Computed values

## CdNaAs (space group No. 62), Na-on-Cd antisite
r²SCAN with HSE06 band edges results
transition level above valence band (0/-1): 0.02 eV
transition level below conduction band (0/-1): 0.22 eV

## Al₂BaTe₄ (space group No. 125), native Al interstitial
HSE results
remark: further charges may be stable
transition level above valence band (+2/+1): 0.12 eV
transition level below conduction band (+2/+1): 2.13 eV
transition level above valence band (+1/0): 2.20 eV
transition level below conduction band (+1/0): 0.05 eV

## Bi₂Ge₂S₅ (space group No. 164), Bi vacancy
HSE results
remark: By its imaginary polar vibration the perfect crystal would distort at 0 K, and these numbers are for the undistorted form
transition level above valence band (+1/-3): 0.11 eV
transition level below conduction band (+1/-3): 0.87 eV

## monoclinic HfO2 (space group P21/c), Al on Hf's site next to Nb on Hf's site
HSE results
transition level above valence band (+1/0): 0.61 eV
transition level below conduction band (+1/0): 5.08 eV
transition level above valence band (0/-1): 4.11 eV
transition level below conduction band (0/-1): 1.58 eV
transition level above valence band (-1/-2): 4.70 eV
transition level below conduction band (-1/-2): 0.99 eV

## CsK2Ho(PO4)2 (space group P-3m1), O vacancy, site 2d at 1/3 2/3 0.92
DD-RSH-CAM results
remark: further charges may be stable; 4f levels left out
transition level above valence band (+2/+1): 3.26 eV
transition level below conduction band (+2/+1): 6.02 eV
transition level above valence band (+1/0): 4.43 eV
transition level below conduction band (+1/0): 4.85 eV

## Ba2Mg3F10 (space group C2/m), O on F's site, site 4i at 0.37 0 0.26
HSE results
transition level above valence band (+1/0): 1.80 eV
transition level below conduction band (+1/0): 7.69 eV
transition level above valence band (0/-1): 4.42 eV
transition level below conduction band (0/-1): 5.06 eV

## amorphous Si2N2O, Pt on Si's site, mean over sites
HSE results
remark: this method failed its lab check in oxides; a learned potential made the glass; the carrier often lies away from the defect
transition level above valence band (+1/0): 0.59 eV
transition level below conduction band (+1/0): 4.09 eV

## CsTeSe₃ (space group No. 14), Se vacancy, atomic position 4e: 0.35, 0.01, 0.71
r²SCAN+rVV10 with HSE06 band edges results
remark: further charges may be stable
transition level above valence band (0/-2): 0.69 eV
transition level below conduction band (0/-2): 0.62 eV

## Zn4TeSe3 (space group P-43m), interstitial Se
r²SCAN+rVV10 with HSE06 band edges results
transition level above valence band (0/-2): 2.11 eV
transition level below conduction band (0/-2): 0.02 eV

## Y₄GeTe₄ (space group No. 12), native Ge interstitial
r²SCAN+rVV10 with HSE06 band edges results
remark: further charges may be stable
transition level above valence band (+2/+1): 0.14 eV
transition level below conduction band (+2/+1): 0.03 eV
transition level above valence band (+1/0): 0.17 eV
transition level below conduction band (+1/0): 0.01 eV

## α-CaSiN₂, substitutional Li on the Ca site, Wyck. 8c, x/a = 0.24, y/b = 0.51, z/c = 0.57
r²SCAN with HSE06 band edges results
remark: further charges may be stable
transition level above valence band (0/-1): 0.54 eV
transition level below conduction band (0/-1): 4.20 eV

## 4H-SiC (space group No. 186), C vacancy next to substitutional Cl on the C site
HSE results
transition level above valence band (+3/+2): 1.00 eV
transition level below conduction band (+3/+2): 2.14 eV